DFT results

Crystal & Symmetry & Functional & Result \\
\hline
monoclinic Y$_6$AsP$_5$ & C2/m & DFT (r2SCAN) & elastic stiffness C44 74.8 GPa; elastic stiffness C55 74.5 GPa; elastic stiffness C66 62.4 GPa; elastic stiffness C15 -17.1 GPa; elastic stiffness C25 17.1 GPa; elastic stiffness C35 0.0 GPa \\
cubic double perovskite Ba$_2$ZnWO$_6$ & - & DFT (r2SCAN) & elastic stiffness C11 190 GPa; elastic stiffness C12 119 GPa; elastic stiffness C44 90.3 GPa \\
triclinic C$_{12}$H$_{20}$N$_6$O$_2$ & P$\bar{1}$ & r2SCAN+rVV10 & elastic stiffness C11 28.9 GPa; elastic stiffness C12 10.2 GPa; elastic stiffness C13 5.6 GPa; elastic stiffness C22 20.5 GPa; elastic stiffness C23 7.9 GPa; elastic stiffness C33 20.7 GPa \\
ZnFeP2O7 & P-1 & r2SCAN+U & elastic stiffness C24 5.1 GPa; elastic stiffness C25 9.9 GPa; elastic stiffness C26 5.3 GPa; elastic stiffness C34 5.7 GPa; elastic stiffness C35 13.9 GPa; elastic stiffness C36 -2.9 GPa \\
monoclinic Ni$_8$BP$_2$ & C2/m & DFT (r2SCAN) & elastic stiffness C11 291 GPa; elastic stiffness C12 174 GPa; elastic stiffness C13 174 GPa; elastic stiffness C22 344 GPa; elastic stiffness C23 220 GPa; elastic stiffness C33 266 GPa \\
Ag2BeSnS4 & I-42m & DFT (r2SCAN) & elastic stiffness C11 79.9 GPa; elastic stiffness C12 59.3 GPa; elastic stiffness C13 55.2 GPa; elastic stiffness C33 102 GPa; elastic stiffness C44 25.8 GPa; elastic stiffness C66 38.9 GPa \\
cubic LiNi$_2$Si & Fm$\bar{3}$m & DFT (r2SCAN) & elastic stiffness C11 202 GPa; elastic stiffness C12 148 GPa; elastic stiffness C44 126 GPa \\
monoclinic AgCrHfS$_4$ & Cm & r2SCAN and PBEsol+U & elastic stiffness C11 52.1 GPa; elastic stiffness C12 25.9 GPa; elastic stiffness C13 51.5 GPa; elastic stiffness C22 141 GPa; elastic stiffness C23 40.4 GPa; elastic stiffness C33 104 GPa \\
orthorhombic TiIrP & Pnma & DFT (r2SCAN) & elastic stiffness C11 339 GPa; elastic stiffness C12 189 GPa; elastic stiffness C13 175 GPa; elastic stiffness C22 362 GPa; elastic stiffness C23 170 GPa; elastic stiffness C33 441 GPa \\
InZr4Se8 & R-3m & r2SCAN+rVV10 & elastic stiffness C11 98.2 GPa; elastic stiffness C12 17.5 GPa; elastic stiffness C13 2.2 GPa; elastic stiffness C33 20.7 GPa; elastic stiffness C44 15.2 GPa; elastic stiffness C14 -5.6 GPa \\
C16H13N3S & P-1 & r2SCAN+rVV10 & elastic stiffness C11 29.2 GPa; elastic stiffness C12 12.8 GPa; elastic stiffness C13 9.4 GPa; elastic stiffness C22 15.8 GPa; elastic stiffness C23 8.1 GPa; elastic stiffness C33 28.4 GPa \\
ZrRuIrAl & F-43m & DFT (r2SCAN) & elastic stiffness C11 390 GPa; elastic stiffness C12 136 GPa; elastic stiffness C44 115 GPa \\
monoclinic Y$_2$Cr$_2$Si$_2$C & C2/m & DFT (r2SCAN) & elastic stiffness C11 216 GPa; elastic stiffness C12 50.6 GPa; elastic stiffness C13 57.0 GPa; elastic stiffness C22 168 GPa; elastic stiffness C23 74.8 GPa; elastic stiffness C33 204 GPa \\
monoclinic C$_{17}$H$_{17}$NO & P2$_1$ & r2SCAN+rVV10 & elastic stiffness C44 6.2 GPa; elastic stiffness C55 4.5 GPa; elastic stiffness C66 4.6 GPa; elastic stiffness C15 -0.8 GPa; elastic stiffness C25 1.9 GPa; elastic stiffness C35 0.9 GPa \\
C3H5CdNO2S & P212121 & r2SCAN+rVV10 & elastic stiffness C11 69.1 GPa; elastic stiffness C12 29.9 GPa; elastic stiffness C13 18.5 GPa; elastic stiffness C22 74.4 GPa; elastic stiffness C23 21.3 GPa; elastic stiffness C33 51.6 GPa \\
monoclinic NiPtCu$_2$ & C2/m & DFT (r2SCAN) & elastic stiffness C46 17.7 GPa \\
monoclinic Ti$_2$Al$_6$Si & C2/m & DFT (r2SCAN) & elastic stiffness C44 94.3 GPa; elastic stiffness C55 79.0 GPa; elastic stiffness C66 75.6 GPa; elastic stiffness C15 1.3 GPa; elastic stiffness C25 -4.7 GPa; elastic stiffness C35 15.8 GPa \\
monoclinic Mg$_4$Pd$_2$Ga$_3$ & C2/m & DFT (r2SCAN) & elastic stiffness C44 55.0 GPa; elastic stiffness C55 25.1 GPa; elastic stiffness C66 44.0 GPa; elastic stiffness C15 -10.0 GPa; elastic stiffness C25 -4.8 GPa; elastic stiffness C35 -9.7 GPa \\
monoclinic Ca$_6$Ag$_2$Sn$_7$ & C2/m & DFT (r2SCAN) & elastic stiffness C11 79.3 GPa; elastic stiffness C12 30.4 GPa; elastic stiffness C13 30.7 GPa; elastic stiffness C22 75.9 GPa; elastic stiffness C23 26.6 GPa; elastic stiffness C33 87.7 GPa \\
monoclinic SrCaGaGeN & P2$_1$/m & DFT (r2SCAN) & elastic stiffness C11 126 GPa; elastic stiffness C12 29.7 GPa; elastic stiffness C13 34.1 GPa; elastic stiffness C22 150 GPa; elastic stiffness C23 20.8 GPa; elastic stiffness C33 87.3 GPa \\
orthorhombic Ba$_2$PdPt$_2$ & Immm & DFT (r2SCAN) & elastic stiffness C44 14.9 GPa; elastic stiffness C55 14.3 GPa; elastic stiffness C66 37.4 GPa \\
orthorhombic Ti$_5$ON$_4$ & Immm & DFT (r2SCAN) & elastic stiffness C11 501 GPa; elastic stiffness C12 128 GPa; elastic stiffness C13 208 GPa; elastic stiffness C22 597 GPa; elastic stiffness C23 129 GPa; elastic stiffness C33 492 GPa \\
tetragonal TaMo$_4$ & I4/mmm & DFT (r2SCAN) & elastic stiffness C11 476 GPa; elastic stiffness C12 154 GPa; elastic stiffness C13 157 GPa; elastic stiffness C33 461 GPa; elastic stiffness C44 103 GPa; elastic stiffness C66 101 GPa \\
monoclinic TiTaSe$_4$ & P2/m & r2SCAN+rVV10 & elastic stiffness C44 6.6 GPa; elastic stiffness C55 6.3 GPa; elastic stiffness C66 52.0 GPa; elastic stiffness C15 0.7 GPa; elastic stiffness C25 -0.8 GPa; elastic stiffness C35 0.2 GPa \\